r2SCAN meta-GGA run on TaMn4Zn (F-43m, No. 216) (remark: metallic, and in good metals electrons carry most of the heat) finished: B/G = 1.39, longitudinal speed of sound = 5.00 km s⁻¹, transverse sound velocity = 3.03 km s⁻¹, average speed of sound = 3.35 km s⁻¹, θ_Debye = 420 K, minimal lattice thermal conductivity (k_min) = 1.1 W/m-K